{"compound": "CaAu2F8", "space_group": "P4/mcc", "system": "at 300 K", "method": "r²SCAN", "lattice thermal conductivity κ_L [W m⁻¹ K⁻¹]": 1.5, "phonon thermal conductivity of the isotopically pure crystal [W m⁻¹ K⁻¹]": 1.5, "κ_ph with boundary scattering for 100 nm grains [W m⁻¹ K⁻¹]": 1.3, "lattice component of thermal diffusivity [mm²/s]": 0.71, "C_V [MJ/(m³ K)]": 2.16, "heat-capacity-weighted anharmonic linewidth (% of frequency)": 4.6}
{"compound": "cubic TaRu3", "space_group": "Pm-3m, cubic", "system": "in the unit cell of VRu3", "method": "PBEsol", "compression modulus [GPa]": 420}
{"compound": "triclinic C18H20CuN2O4", "space_group": "P-1, triclinic", "method": "r²SCAN+rVV10", "energy above the hull (EAH) [meV per atom]": 229, "cohesive energy [eV per atom]": 4.85, "mass per unit volume [g/cc]": 1.68}
{"compound": "tetragonal MgPdPt2B", "space_group": "P4/mmm, tetragonal", "method": "r²SCAN", "Fermi-level density of states [per eV per atom]": 0.48}
{"compound": "LaPd2As2", "space_group": "I4/mmm", "method": "PBE", "lattice parameter a [angstrom]": 4.351, "c-axis length [angstrom]": 10.518}
{"compound": "monoclinic Ni4AlGe3", "space_group": "Cm, monoclinic", "system": "(100) slab, ISPIN = 1", "method": "r²SCAN", "surface energy [J m⁻²]": 1.26}
{"compound": "Pr6RuBr10", "space_group": "P-1", "method": "r²SCAN+rVV10", "shear modulus [GPa]": 9.9, "E [GPa]": 25.3, "Poisson's ratio σ": 0.27, "mass per unit volume [g/cc]": 4.99, "inverse volume compressibility [GPa]": 17.5, "universal elastic anisotropy (A_U)": 2.7}
{"compound": "Y3NiGa5", "space_group": "P-62m", "method": "r²SCAN", "shortest Ni–Ga bond length [angstrom]": 2.65, "nearest-neighbour Ga–Ga distance [angstrom]": 2.70, "shortest Y–Ni bond length [angstrom]": 2.77}
{"compound": "Cs2TiF6", "space_group": "Fm-3m", "method": "r²SCAN + SOC", "spin splitting ΔE_VB [meV]": 0.00, "spin-splitting parameter α of the valence band [eV Å]": 0.00, "CB spin splitting [meV]": 0.00, "SOC-induced spin-splitting parameter α (conduction band) [eV Å]": 0.00}
{"compound": "tetragonal Fe5Ga2Si", "space_group": "I4/mmm, tetragonal", "system": "(100) slab, Fe5Ga2Si-terminated, with Fe5Ga2Si beneath", "method": "r²SCAN", "half the trace of the surface stress tensor (tensile positive) [N/m]": 2.4}
{"compound": "LaAuAl4Si2", "space_group": "R-3m", "method": "r²SCAN", "Fermi-level density of states [per eV per atom]": 0.22}
{"compound": "tetragonal BaCaMnO4", "space_group": "I4mm, tetragonal", "system": "+1.5% strain along the [001] axis, no transverse cell relaxation", "method": "PBEsol", "remark": "doubtful", "hole effective mass (harmonic mean over directions) [m₀]": 1.732}
{"compound": "tetragonal Rb3LiMn2ScF11", "space_group": "P4/nmm, tetragonal", "method": "r²SCAN+U", "largest local moment [μ_B]": 4.21, "magnetization [T]": 0.00}
{"compound": "triclinic Tl2LaMnBr8", "space_group": "P-1, triclinic", "method": "r²SCAN+U+rVV10", "energy above the hull (EAH) [meV per atom]": 113, "mass per unit volume [g/cc]": 5.34, "ΔE_f with SOC [eV per atom]": -1.287}
{"compound": "hexagonal ScCu2Zn", "space_group": "P63/mmc, hexagonal", "method": "r²SCAN", "unscreened free-carrier plasma energy ħω_p [eV]": 5.09, "smallest principal Drude plasma energy ħω_p [eV]": 4.16, "lowest plasmon energy [eV]": 13.05, "−ε′/ε″ (633 nm)": 0.09, "total solar absorptance of an opaque surface [%]": 39, "luminous transmittance of a 10 nm thick film [%]": 38}
{"compound": "GaAs(100) (F-43m)/CaZn2As2(10-11) (P-3m1) interface, lattice match 3", "method": "r²SCAN+rVV10 with HSE06 band edges", "valence-band offset (film minus the substrate) [eV]": -0.184, "conduction-band offset (film minus the substrate) [eV]": -0.0922}
{"compound": "largely disordered AuLa/a-HfSiO4 stack", "method": "r²SCAN", "remark": "a learned potential made the glass", "workfunction of the detached gate metal [eV]": 2.579, "unrelaxed work of adhesion [J m⁻²]": 2.806}
{"compound": "scheelite-type LuVO4", "method": "r²SCAN", "single-crystal elastic constant C11 [GPa]": 282, "single-crystal elastic constant C12 [GPa]": 135, "single-crystal elastic constant C13 [GPa]": 108, "single-crystal elastic constant C33 [GPa]": 236, "single-crystal elastic constant C44 [GPa]": 61.9, "single-crystal elastic constant C66 [GPa]": 74.8}
{"compound": "monoclinic CsLiCeS3", "space_group": "P21/m, monoclinic", "method": "r²SCAN+rVV10", "single-crystal elastic constant C46 [GPa]": 5.3}
{"compound": "Hf3Ti2Al3", "space_group": "P63/mcm", "method": "r²SCAN", "single-crystal elastic constant C11 [GPa]": 230, "single-crystal elastic constant C12 [GPa]": 90.6, "single-crystal elastic constant C13 [GPa]": 56.8, "single-crystal elastic constant C33 [GPa]": 214, "single-crystal elastic constant C44 [GPa]": 75.7}
{"compound": "monoclinic ordered FeSe1.5S0.5", "space_group": "Pm, monoclinic", "system": "temperature: 300 K", "method": "r²SCAN", "cubic force at classical thermal amplitudes (% of harmonic)": 11, "percent 4-phonon contribution to τ⁻¹ of heat-carrying phonons": 3, "percentage of lattice thermal conductivity from wave-like tunnelling": 0.00}
{"compound": "orthorhombic MoTe2", "space_group": "Cmce, orthorhombic", "system": "(001) slab, Te-terminated, with Mo, pattern: 2 of 2 that end so beneath", "method": "r²SCAN+rVV10", "energy per unit area to cleave the crystal [meV/Å²]": 21.1, "half the trace of the surface stress tensor (tensile positive) [N/m]": 0.1}
{"compound": "tetragonal CdGa2SiAs4", "space_group": "I-42m, tetragonal", "method": "HSE06+D3", "total magnetic moment per atom [μB/atom]": 0.00}
{"compound": "monoclinic K4HCl2F", "space_group": "P2/m, monoclinic", "method": "r²SCAN + SOC", "r²SCAN energy gap with spin-orbit interaction [eV]": 4.68}